We ran r2SCAN+rVV10 on ZnAgPSe₄ in No. 82 and found that its net magnetic moment μ is 0.00 μB/atom.
When CoNb2Se6 in C2/m is calculated with r2SCAN+rVV10, the net magnetic moment μ is 0.00 μB/atom.
When nickel monophosphide in No. 61 is calculated with r2SCAN, the net magnetic moment μ is 0.00 μB/atom.
We ran HSE06 on CaScAl3O7 in P21/c and found that its net magnetic moment μ is 0.00 μB/atom.
When L12 Rh₃Ta is calculated with r2SCAN, the net magnetic moment μ is 0.00 μB/atom.
We ran HSE12 on Fe₃PdPt in No. 107 and found that its net magnetic moment μ is 1.96 μB/atom.
When Mn₂BaSb₂O in No. 123 is calculated with AM05+U+SOC, the net magnetic moment μ is 0.00 μB/atom.
When Pd₂YbSi₂ in No. 139 is calculated with r2SCAN, the net magnetic moment μ is 0.06 μB/atom.
We ran PBEsol+SOC on MnPdPtO6 in P-31c (spins alternating (0001) planes) and found that its net magnetic moment μ is 0.00 μB/atom.
When IrAlSr₂S₅ in No. 156 is calculated with r2SCAN, the net magnetic moment μ is 0.00 μB/atom.
We ran r2SCAN+U on RhCu₆F₁₂ in No. 148 and found that its net magnetic moment μ is 0.16 μB/atom.
When PtCoLa₂O₆ in No. 148 is calculated with r2SCAN+U, the net magnetic moment μ is 0.00 μB/atom.
When MgHgCd2S4 in I-42m is calculated with r2SCAN+rVV10, the net magnetic moment μ is 0.00 μB/atom.
When Au₅Fe₂As₃ in No. 69 is calculated with r2SCAN+rVV10, the net magnetic moment μ is 0.00 μB/atom.
We ran r2SCAN on BiBa₃KTe₂ in No. 9 and found that its net magnetic moment μ is 0.00 μB/atom.
We ran HSE06 on NbTaO₄ in No. 4 and found that its net magnetic moment μ is 0.00 μB/atom.
When MnPdNiGa in I-4m2 (+1% biaxial strain in the (001) plane) is calculated with SCAN, the net magnetic moment μ is 1.10 μB/atom.
When Ca₃CoSe₄O₁₂ in No. 88 is calculated with r2SCAN+U, the net magnetic moment μ is 0.15 μB/atom.
When the Ni₃Fe₂Mn(100) surface in No. 129 (7.0 Å thick film) is calculated with r2SCAN, the net magnetic moment μ is 2.06 μB/atom.
When Bi₂Be₃P₄ in No. 15 is calculated with r2SCAN+rVV10, the net magnetic moment μ is 0.00 μB/atom.
We ran LDA on MnAg₂Sr₂O₂Se₂ in No. 139 and found that its net magnetic moment μ is 0.48 μB/atom.
When TiIr₂Si in No. 63 is calculated with r2SCAN, the net magnetic moment μ is 0.00 μB/atom.
When CoCd₂PbF₈ in No. 10 is calculated with r2SCAN+U, the net magnetic moment μ is 0.00 μB/atom.
When nickel tungstate in No. 13 is calculated with r2SCAN+U, the net magnetic moment μ is 0.00 μB/atom.
When RhGa₂CuS₅ in No. 6 is calculated with r2SCAN+rVV10, the net magnetic moment μ is 0.00 μB/atom.
When SrBa₂Cs₂O₄ in No. 160 is calculated with r2SCAN+rVV10, the net magnetic moment μ is 0.00 μB/atom.
We ran TM on NbTi₂Te₄ in No. 12 and found that its net magnetic moment μ is 0.32 μB/atom.
We ran r2SCAN+U on TlGaUBr6 in P-31c and found that its net magnetic moment μ is 0.22 μB/atom.
We ran r2SCAN on Fe₇Mn₆ in No. 166 and found that its net magnetic moment μ is 0.00 μB/atom.
When Nb₃C in No. 162 is calculated with r2SCAN, the net magnetic moment μ is 0.00 μB/atom.
When VCaBr₄ in No. 12 is calculated with r2SCAN+U+rVV10, the net magnetic moment μ is 0.00 μB/atom.
We ran PBEsol on Cs2NiBr5 in P4/mmm and found that its net magnetic moment μ is 0.00 μB/atom.